First-principles data

Ti3Ru4Ga in Pmmm, #47 by r²SCAN -> lightness in the CIE L*a*b* color space 81, CIE 1976 a* coordinate 0.00, CIELAB b* -1, C*ab 2
AuSnSe in Pnma, #62 by r2SCAN+rVV10 -> lightness in the CIE L*a*b* color space 76, CIE 1976 a* coordinate 4, CIELAB b* 0.00, C*ab 4
Ca3Cu2Ga3 in Cmcm, #63 by r²SCAN -> lightness in the CIE L*a*b* color space 83, CIE 1976 a* coordinate -2, CIELAB b* 6, C*ab 6
Pd4Cu3Sb in Pmma, #51 by r²SCAN -> lightness in the CIE L*a*b* color space 80, CIE 1976 a* coordinate 2, CIELAB b* 4, C*ab 5
Hf4RhZn in P4/mmm, #123 by r²SCAN -> lightness in the CIE L*a*b* color space 78, CIE 1976 a* coordinate -2, CIELAB b* -1, C*ab 2
Sr4CuTi3O12 in Im-3m, #229 by r²SCAN -> lightness in the CIE L*a*b* color space 43, CIE 1976 a* coordinate 14, CIELAB b* 3, C*ab 15
Au4InBi in F-43m, #216 by r²SCAN -> lightness in the CIE L*a*b* color space 76, CIE 1976 a* coordinate 0.00, CIELAB b* -15, C*ab 15
Ca4Zn in I4/mmm, #139 by r²SCAN -> lightness in the CIE L*a*b* color space 87, CIE 1976 a* coordinate -2, CIELAB b* 16, C*ab 16
Ni2GaTe3 in P-3m1, #164 by r2SCAN+rVV10 -> lightness in the CIE L*a*b* color space 82, CIE 1976 a* coordinate 0.00, CIELAB b* 7, C*ab 7
Ni2ZnSi in Fm-3m, #225 by r²SCAN -> lightness in the CIE L*a*b* color space 64, CIE 1976 a* coordinate 11, CIELAB b* -11, C*ab 16
Y3RhIr2 in P4/mmm, #123 by r²SCAN -> lightness in the CIE L*a*b* color space 77, CIE 1976 a* coordinate 5, CIELAB b* 25, C*ab 26
Sr2PdSn8 in P4/mmm, #123 by r²SCAN -> lightness in the CIE L*a*b* color space 90, CIE 1976 a* coordinate -1, CIELAB b* 3, C*ab 3